* ordered Hf0.5Ti0.5N in No. 166, (11-20)-oriented surface, 6.2 Å film: r2SCAN mean nearest-neighbour distance 2.050 Å, distance between the top and bottom atomic planes of the slab 4.566 Å, separation of the closest pair of atoms 1.997 Å
* MgZn3O4 in Cmcm, (110) surface, 11.0 Å film: r2SCAN mean nearest-neighbour distance 1.900 Å, distance between the top and bottom atomic planes of the slab 8.753 Å, separation of the closest pair of atoms 1.847 Å